crystal, space group, method, result
Al2Ti, #65, LDA, volume of the conventional unit cell 181.3 Å³; number of formula units Z 4
Ga3In4P6Sb, #160, SevenNet-l3i5 (machine-learned potential), "unit cell volume (hexagonal axes, Z = 3) 1060 Å³"
NaLi2AgHfS4, P-42m, r2SCAN, cell volume 220.7 Å³; number of atoms in the cell 9
NdAl3C3, P63/mmc, r2SCAN, unit cell volume 184.2 Å³; number of atoms in the cell 14
InGa4N5, I-4m2, SevenNet-l3i5 (machine-learned potential), unit-cell volume 251.3 Å³; number of atoms in the cell 20
Nb3S8Ti, #164, r2SCAN+D3(BJ), conventional cell volume (12 atoms) 230.7 Å³
CaN2Ti, #59, r2SCAN, volume of the unit cell 106.8 Å³; number of atoms in the cell 8; volume per atom 13.35 Å³
N2TiW, #187, PBEsol, volume of the conventional unit cell (4 atoms) 38.94 Å³
AlNbW2, #141, PET-OMat-S (machine-learned potential), conventional cell volume (32 atoms) 525.5 Å³
ordered In0.5Ga0.5N, #156, GFN1-xTB (tight binding), volume of the unit cell (8 atoms) 119.7 Å³; volume per atom 14.96 Å³
Pt12TaTm3, #123, r2SCAN, cell volume V 262.6 Å³; number of formula units Z 1
Ge2O8SnZr, #25, PBE+D3(BJ), cell volume V (Z = 1) 132.1 Å³
As4La2Sr3, #92, r2SCAN, unit cell volume (Z = 4) 1071 Å³
AlCo6Fe5, #71, r2SCAN, cell volume V 274.1 Å³; number of formula units Z 2
Ni2Ru3, #164, MACE-MPA-0 (machine-learned potential), unit cell volume 69.68 Å³; number of formula units Z 1
BiSbSe2Te, #10, r2SCAN+D3(BJ), volume of the unit cell 298.2 Å³; number of formula units Z 2
B2O12Rb3Ta3, #189, PBEsol, unit cell volume (20 atoms) 267.9 Å³
AlNb6Sb, #200, PBEsol, unit cell volume 142.8 Å³; number of formula units Z 1
PdAgSb4, P4/mmm, TM, conventional cell volume 146.6 Å³; number of formula units Z 1
Cu3Rh, #187, MACE-MPA-0 (machine-learned potential), volume of the conventional unit cell (4 atoms) 51.13 Å³
Fe4Ni3, #12, r2SCAN, volume of the unit cell (Z = 2) 162.6 Å³
GaInPt, #216, r2SCAN, volume of the unit cell (Z = 4) 238.1 Å³
H3HgK, #221, HSE06, unit-cell volume (Z = 1) 68.65 Å³
CsN3, C2/m, r2SCAN+rVV10, volume of the unit cell 159.8 Å³; number of formula units Z 2